DFT results

In2GaBSb4 (Pmm2, no. 25), In-site Pb, substitution level 1/8
functional: r2SCAN
substitution energy: 1.11 eV

monoclinic Co4Al13 (C2/m, no. 12)
functional: r2SCAN
44 component of the elastic stiffness tensor in Voigt notation: 64.4 GPa
55 component of the elastic stiffness tensor in Voigt notation: 78.5 GPa
66 component of the elastic stiffness tensor in Voigt notation: 62.5 GPa
15 component of the elastic stiffness tensor in Voigt notation: 4.3 GPa
25 component of the elastic stiffness tensor in Voigt notation: 10.8 GPa
35 component of the elastic stiffness tensor in Voigt notation: -9.9 GPa